Computed values

Task: estimate the rVV10 result for rhombohedral Ge2MnSe4 (R-3m) (under 3 GPa pressure).
Answer: magnetic moment per atom 0.38 μB/atom

Task: estimate the DFT (r2SCAN) result for rhombohedral Y2HfNi9 (R-3m).
Answer: magnetic moment per atom 0.14 μB/atom

Q: What does r²SCAN+rVV10 give for monoclinic Cs2PaSe3 (C2/m)?
A: The magnetic moment per atom is 0.00 μB/atom.

Q: What does r²SCAN+rVV10 give for NaBH4 (P42/nmc)?
A: The magnetic moment per atom is 0.00 μB/atom.

Task: estimate the DFT (r2SCAN) result for tetragonal YMn4Ge6 (I-42m).
Answer: magnetic moment per atom 0.00 μB/atom

Task: estimate the DFT (r2SCAN) result for Rb2Cu2SnTe4 (Ibam).
Answer: magnetic moment per atom 0.00 μB/atom

Task: estimate the DFT (r2SCAN) result for trigonal KCd2F6 (P-31m).
Answer: magnetic moment per atom 0.11 μB/atom

Q: What does r²SCAN+U give for rhombohedral BiNiSc2O6 (R3)?
A: The magnetic moment per atom is 0.00 μB/atom.

Task: estimate the r²SCAN+U result for rhombohedral BaMoF6 (R-3).
Answer: magnetic moment per atom 0.25 μB/atom

Q: What does DFT (PBEsol) give for CrGa (Pm-3m) (-0.8% uniaxial strain along [111])?
A: The magnetic moment per atom is 0.00 μB/atom.

Q: What does r²SCAN+rVV10 give for trigonal Pt2In2Te5 (P-3m1)?
A: The magnetic moment per atom is 0.00 μB/atom.

Q: What does r²SCAN+U give for orthorhombic BaMn2O4 (Pbcm)?
A: The magnetic moment per atom is 0.00 μB/atom.

Q: What does hybrid DFT (HSE06) give for La2FeTe (R-3m) (on the lattice of La2GaTe)?
A: The magnetic moment per atom is 0.13 μB/atom.

Q: What does r²SCAN+rVV10 give for monoclinic Cs2Sc2PaS6 (C2/m)?
A: The magnetic moment per atom is 0.09 μB/atom.

Task: estimate the DFT (r2SCAN) result for the (010) surface of EuCl2 (Pnma) (4.4 Å film).
Answer: magnetic moment per atom 2.33 μB/atom

Task: estimate the DFT (r2SCAN) result for orthorhombic Sc12Cu5In (Immm).
Answer: magnetic moment per atom 0.00 μB/atom